Calculated properties

LaAuSn intermetallic (P-6m2, #187) by r2SCAN meta-GGA => net magnetic moment 0.00 μB per formula unit
lithium magnesium titanium oxide (Li2MgTi3O8) (R-3m, #166) by r²SCAN+U => magnetic moment 0.00 μB/formula unit
NbNiSn intermetallic (P6_3mc, #186) by r2SCAN meta-GGA => total magnetic moment per formula unit 0.00 μ_B
vanadium rhodium germanide (V2Rh3Ge) (P6_3/mmc, #194) by DFT (PBE) => total magnetic moment 0.00 μB/formula unit
ScGa (Cmcm) by r2SCAN meta-GGA (remark: the magnetic order is undecided) => magnetic moment 0.19 μB per formula unit
rubidium iridium sulfide (Rb4IrS4) (C2/m, #12) by optB88-vdW (remark: not the ground state) => total magnetic moment per formula unit 3.00 μ_B
europium silver arsenide (EuAgAs) (P6_3/mmc, #194) by SOGGA11 => net moment per formula unit 7.00 μB
Ti7Cd2Al2C4 (P-3m1) by r²SCAN+rVV10 => net moment per formula unit 0.00 μB
yttrium tungsten oxide (YWO4) (P-1, #2) by r2SCAN meta-GGA => total spin moment 0.00 μB per formula unit
GdMnGe2O7 (Cmme, #67) by r²SCAN+U => total spin moment 0.00 μB per formula unit
manganese gallium sulfide (Mn2Ga2S5) (P-3m1, #164) by DFT-LDA (remark: not the ground state) => net magnetisation 9.20 μB per formula unit
molybdenum nitride (Mo5N6) (P6_3/mcm, #193) by DFT-LDA => net magnetic moment 0.00 μB per formula unit